| Compound | Symmetry | Method | Remark | Net magnetic moment [μB per formula unit] |
|---|---|---|---|---|
| rhombohedral BeNiF₆ | R3̄ | HSE06 | - | 0.00 |
| hexagonal EuAuSb | P6₃/mmc | HSEsol | - | 7.00 |
| MgHg3S4 | I-42m | r2SCAN | - | 0.00 |
| monoclinic ZnSb₂F₈ | C2/m | optB86b-vdW | - | 0.00 |
| tetragonal KCo₂SeS | I4mm | r2SCAN | the magnetic order is undecided | 0.00 |
| orthorhombic ZrRhP | Pnma | r2SCAN | - | 0.00 |
| rhombohedral KRuF₆ (potassium hexafluororuthenate(V)) | R3̄ | r2SCAN+SOC | other calculations of this phase find no net moment | 2.99 |
| Y2Co2Pd | I4/mmm | PBEsol | - | 0.00 |
| hexagonal YRu₂B₂ | P6₂22 | r2SCAN | - | 0.00 |
| monoclinic BiAuO₂ | C2/c | r2SCAN+D4 | - | 0.00 |
| monoclinic RbLi₄Br₅ | Cc | r2SCAN+rVV10 | - | 0.00 |
| hexagonal CaCu₄Be | P6̄m2 | r2SCAN | - | 0.00 |
| cubic TiW₂Co | Fm3̄m | PBEsol | the magnetic order is undecided | 0.00 |
| monoclinic PrNdSb₄ | C2/m | rev-vdW-DF2 | 4f moments left out | 0.00 |
| monoclinic Hf₃SnO₈ | P2 | r2SCAN | - | 0.00 |
| Cu3Ru4O12 | Im-3 | r2SCAN+U | - | 7.00 |
| rutile titania | - | r2SCAN | - | 0.00 |
| tetragonal Ho₂LuNi₂ | P4/mbm | r2SCAN | 4f moments left out | 0.00 |
| orthorhombic Th₂BeSi | Amm2 | r2SCAN | the magnetic order is undecided | 0.34 |
| C15 CaPt₂ | - | r2SCAN | - | 0.00 |
| orthorhombic FeOCl (ferric oxychloride) | Pmmn | r2SCAN+D3 | in its own antiferromagnetic order | 0.00 |
| Co3O4 | P63mc | r2SCAN | - | 0.00 |
| orthorhombic Rb₂Ag₂SiTe₄ | Ccce | r2SCAN+rVV10 | - | 0.00 |
| NdMnB2O8 | P-1 | r2SCAN+rVV10 | 4f moments left out | 0.00 |